When AlCTa2 in P-3m1 is calculated with r2SCAN meta-GGA, the magnetization M is 0.00 μ_B/atom. When Hf3NZr3 in R3 is calculated with DFT (PBEsol), the magnetization M is 0.00 μ_B/atom. We ran r2SCAN meta-GGA on AsGePZn in I212121 and found that its magnetization M is 0.00 μ_B/atom. We ran r2SCAN meta-GGA on CeCo2P2 in P4/nmm (remark: the magnetic order is undecided) and found that its magnetization M is 0.00 μ_B/atom. We ran r2SCAN meta-GGA on LuTcB2 in Pnma and found that its magnetization M is 0.00 μ_B/atom. When Cl6CsOs in R-3 is calculated with r2SCAN+rVV10, the magnetization M is 0.00 μ_B/atom. When beta-diniobium nitride is calculated with r2SCAN meta-GGA, the magnetization M is 0.00 μ_B/atom. We ran r2SCAN meta-GGA on Ca2GaSi3 in R3m and found that its magnetization M is 0.00 μ_B/atom. We ran r2SCAN meta-GGA on CaPt in Pm-3m and found that its magnetization M is 0.00 μ_B/atom. When Br3NbSe in P2/c is calculated with r2SCAN+rVV10, the magnetization M is 0.00 μ_B/atom. We ran r2SCAN meta-GGA on AlNiTb in P-62m (remark: 4f moments left out) and found that its magnetization M is 0.00 μ_B/atom. We ran DFT (PBE) on BiThTe in I4/mmm and found that its magnetization M is 0.00 μ_B/atom.